{"compound": "Ta2Hf3Ge3", "space_group": "P63/mcm, hexagonal", "method": "r2SCAN meta-GGA", "maximum ρλ over the transport axes [×10⁻¹⁶ Ω m²]": 30.4}
{"compound": "Ir5Mg2GeB2", "space_group": "P4/mbm, tetragonal", "method": "r2SCAN meta-GGA", "maximum ρλ over the transport axes [×10⁻¹⁶ Ω m²]": 39.7}
{"compound": "GaSr2N", "space_group": "Pnma, orthorhombic", "method": "r2SCAN+rVV10", "maximum ρλ over the transport axes [×10⁻¹⁶ Ω m²]": 62.8}
{"compound": "Y3Fe2Ir4", "space_group": "P-1", "method": "r2SCAN meta-GGA", "maximum ρλ over the transport axes [×10⁻¹⁶ Ω m²]": 31.0, "spin polarization P of the electric current [%]": -18}
{"compound": "NiV2Ti2", "space_group": "I4/mmm, tetragonal", "method": "r2SCAN meta-GGA", "maximum ρλ over the transport axes [×10⁻¹⁶ Ω m²]": 20.2}
{"compound": "Cu5Au6Ga", "space_group": "Immm", "method": "r2SCAN meta-GGA", "maximum ρλ over the transport axes [×10⁻¹⁶ Ω m²]": 9.20}
{"compound": "Ga2CuPd4Sc", "space_group": "P4/mmm, tetragonal", "method": "r2SCAN meta-GGA", "maximum ρλ over the transport axes [×10⁻¹⁶ Ω m²]": 16.5}
{"compound": "SrMn2Pt3", "space_group": "P6/mmm", "method": "r2SCAN meta-GGA", "maximum ρλ over the transport axes [×10⁻¹⁶ Ω m²]": 17.8}